DFT results

According to r2SCAN with HSE06 band edges, PdBi2 on Ge(111) (remark: this method failed its lab check) has an n-type SBH of 0.64 eV and a p-type SBH of 0.02 eV.
According to optB88-vdW, SnFBr (space group C2/m) has a computed E_g (direct) of 2.612 eV.
According to EAM (force field), TaMo8 (space group I4/mmm) has an elastic stiffness c44 of 110.6 GPa, a ν_VRH of 0.302, a polycrystalline longitudinal sound velocity of 6.091 km/s, a v_t (polycrystal) of 3.243 km/s and a Debye temperature (elastic) of 429.6 K.
According to r²SCAN, Ga₂ZnMgSr (space group I4̄m2) (external pressure of 3 GPa) has a frequency of the lowest Γ-point optical mode (negative values denote imaginary frequencies) of 101.3 1/cm.
At the r²SCAN level, Zn₃Ag₂La (space group P6/mmm) shows a resistivity temperature coefficient α at 300 K of 0.34 % per K, a 77 K resistivity of 5.2 μΩ·cm, a lowest 8 nm nanowire resistivity among the three axes at 300 K of 35 μΩ·cm, an electronic mean free path λ at T = 300 K weighted by contribution to the current of 6.0 nm, a Drude momentum relaxation time at 300 K of 7.6 fs and an electron thermal conductivity k_e at 300 K (WF law) of 30 W m-1 K-1.
According to r2SCAN with HSE06 band edges, a F_O center in SnIn₂O₅ (space group Cmcm) (Wyckoff position 8f (0, 0.05, 0.12), at the chemical potential limit most favorable to the defect) has a formation energy (E_F = E_g/2) of -1.35 eV.
According to r²SCAN, AgMg₃Ca₂ (space group P6₃/mmc) has an avg. Im ε_inter for λ from 800 to 2500 nm of 35.
At the r²SCAN level, Zr₃InF₁₅ (space group R3̄c) shows an electron band mass of 10.00 mₑ.
According to HSE, the (Na_Mg–Al_Mg) defect complex in MgO has an association energy (Al_Mg⁺ + Na_Mg⁻ → (Al_Mg-Na_Mg)⁰, > 0 is attractive) of 0.41 eV.
According to r2SCAN+rVV10, the tetragonal BaTiO₃(210)/AgAlTe₂(110) interface has an ideal work of separation of 1.03 J/m2 and a minimum distance across the interface d_min of 1.74 Å.
At the HSE level, a Zn₄Cu₄Hf(100) slab (space group I4/mmm) (slab thickness = 12.6 Å) shows a work function φ of 4.6 eV.
At the r2SCANh level, Al₃CuRb₂Te₆ (space group C2/c) shows a heat of formation of -0.8 eV per atom.
At the r2SCAN+rVV10 level, RbAgPbCl4 (space group P21/m) shows an atomic volume of 28 A^3/atom.
According to r2SCAN+rVV10, Au₂GdKSb₂ (space group P3̄m1) has an electronic density of states N(E_F) with SO coupling of 0.15 per eV per atom.
At the r²SCAN level, CuPdMg₄ (space group I422) (spin-orbit: if heavy) shows a r2SCAN resistivity of a square wire of width 8 nm at 300 K, including any spin-orbit correction of 18.7 μΩ·cm.
According to r²SCAN, YCu2 (space group P6/mmm) has a volume-specific absorption cross-section σ_abs/V of a small sphere in H₂O (400–700 nm) of 28 μm²/μm³ and a volume-specific absorption cross-section σ_abs/V of a small sphere in H₂O (700–1350 nm) of 3.1 μm²/μm³.